DFT results

Ca2InOsO6 in P21/c was studied in r²SCAN, where its distance to the convex hull equals 0.0 meV/atom, its atomization energy per atom equals 5.42 eV/atom, its calculated density equals 6.53 g/cm³ and its formation energy per atom including spin-orbit coupling equals -2.248 eV/atom.
BaAs3 in P21/c, no. 14 was studied in r2SCAN+rVV10, where its distance to the convex hull equals 27 meV/atom, its atomization energy per atom equals 3.62 eV/atom and its calculated density equals 5.28 g/cm³.
Cs2RhCl2F4 in I4/mmm, no. 139 was studied in r²SCAN, where its distance to the convex hull equals 7 meV/atom, its atomization energy per atom equals 3.58 eV/atom and its calculated density equals 4.10 g/cm³.
Within r2SCAN+rVV10, Rb2K3LiI6 in C2/m, no. 12 is found to have a distance to the convex hull of 42 meV/atom, an atomization energy per atom of 2.84 eV/atom, a calculated density of 3.46 g/cm³ and a formation energy per atom including spin-orbit coupling of -1.595 eV/atom.
Within r²SCAN, TeSO4 in Cc is found to have a distance to the convex hull of 90 meV/atom, an atomization energy per atom of 3.82 eV/atom, a calculated density of 4.10 g/cm³ and a formation energy per atom including spin-orbit coupling of -1.045 eV/atom.
Na2Sm2Ti3O10 in I4/mmm, no. 139 was studied in r²SCAN (remark: 4f levels left out), where its distance to the convex hull equals 46 meV/atom and its calculated density equals 5.26 g/cm³.
Within r2SCAN+rVV10, NaSnP in P3m1, no. 156 is found to have a distance to the convex hull of 8 meV/atom, an atomization energy per atom of 3.10 eV/atom, a calculated density of 3.77 g/cm³ and a formation energy per atom including spin-orbit coupling of -0.384 eV/atom.
BaCo2(PO4)2 in P-3, no. 147 was studied in r2SCAN+U, where its distance to the convex hull equals 24 meV/atom and its calculated density equals 3.69 g/cm³.
NaCeMoO4 in Imma was studied in r2SCAN+U, where its distance to the convex hull equals 121 meV/atom and its calculated density equals 5.12 g/cm³.
barium metavanadate (BaV2O6) in C2/m, no. 12 was studied in r²SCAN, where its distance to the convex hull equals 72 meV/atom, its atomization energy per atom equals 5.93 eV/atom and its calculated density equals 3.68 g/cm³.
Within r2SCAN+U, Ba2FeO4 in Pnma is found to have a distance to the convex hull of 39 meV/atom and a calculated density of 5.57 g/cm³.
NaAg2UCl8 in P-1, no. 2 was studied in r2SCAN+U, where its distance to the convex hull equals 53 meV/atom and its calculated density equals 3.70 g/cm³.
Within r2SCAN+rVV10, rubidium hexaiodostannate (Rb2SnI6) in Fm-3m, no. 225 is found to have a distance to the convex hull of 11 meV/atom, an atomization energy per atom of 2.54 eV/atom, a calculated density of 4.58 g/cm³ and a formation energy per atom including spin-orbit coupling of -0.999 eV/atom.
Within r2SCAN+U, Cu2NiO4 in C2/c, no. 15 is found to have a distance to the convex hull of 75 meV/atom and a calculated density of 6.11 g/cm³.
Within r²SCAN, La6RhGe2S14 in P1 is found to have a distance to the convex hull of 1 meV/atom, an atomization energy per atom of 5.23 eV/atom and a calculated density of 4.69 g/cm³.
Within r2SCAN+U, NaCoFeF6 in P-31c, no. 163 is found to have a distance to the convex hull of 17 meV/atom and a calculated density of 3.63 g/cm³.